- CsLaTl₂I₆ (R3, #146): DFT (PBEsol) volume 49.2 Å³ per atom
- Sr₄Zn₃ (R3̄m, #166): DFT (r2SCAN) energy above hull 64 meV/atom, cohesive energy 1.76 eV/atom, density 3.85 g/cm³
- manganese selenate (Cmcm, #63), O 1s level, reference: IrO2, in space group 136: DFT (r2SCAN) binding energy from the valence band top 530.73 eV, binding energy shift 0.73 eV, initial state part of the shift -1.21 eV, screening part of the shift 1.94 eV
- Ca3La3Si4 (Amm2): DFT (r2SCAN) shear modulus 40.7 GPa, Young's modulus 97.7 GPa, Poisson ratio 0.20, density 3.94 g/cm³, hydrostatic bulk modulus 54.1 GPa, universal anisotropy index 0.13
- C₁₆H₁₁N₃ (P1̄, #2): r2SCAN+rVV10 shifted to the HSE06 gap onset of direct absorption at 1 per μm 3.94 eV, computed onset above band gap 0.06 eV, onset of direct absorption at 10 per μm 4.01 eV, direct absorption at 589 nm 0.00 per μm, efficiency of an ideal solar cell 0.5 μm thick by direct absorption 0.1 %
- Tl₂Fe(SeO₃)₂ (C2/m, #12): r2SCAN+U+rVV10 shifted to the HSE06 gap computed onset above band gap 1.23 eV, onset of direct absorption at 10 per μm 3.67 eV, direct absorption at 589 nm 0.070 per μm, efficiency of an ideal solar cell 0.5 μm thick by direct absorption 4.4 %
- MgZnTe2 (Pmn21): r2SCAN+rVV10 elastic constant (C11) 68.8 GPa, elastic constant (C12) 34.4 GPa, elastic constant (C13) 26.2 GPa, elastic constant (C22) 71.5 GPa, elastic constant (C23) 30.0 GPa, elastic constant (C33) 78.3 GPa
- CsAcPdO3 (C2/m): DFT (r2SCAN) electron effective mass 0.47 electron masses
- Sc₂AsSe (P6₃/mmc, #194): DFT (PBEsol) volume 19.9 Å³ per atom
- CsCaYBr₆ (P3̄1c, #163): hybrid DFT (HSE06) computed least direct gap 5.91 eV, computed band gap with spin-orbit coupling 5.76 eV, computed least direct gap with spin-orbit coupling 5.83 eV
- TiCr₂B₂ (I4/mmm, #139): DFT (r2SCAN) electrons per atom (filled shells, Ti 3d) 2.8, band centre from the Fermi level (filled shells, Ti 3d) -2.68 eV, electrons per atom (filled shells, Cr 3d) 5.1, band centre from the Fermi level (filled shells, Cr 3d) -2.84 eV, electrons per atom (filled shells, B 2p) 2.7, band centre from the Fermi level (filled shells, B 2p) -4.10 eV
- niobium dioxide (Pnma, #62): DFT (PBEsol) computed band gap 0.00 eV; vs experiment: NbO2 (I41/a): band gap = 0.88 eV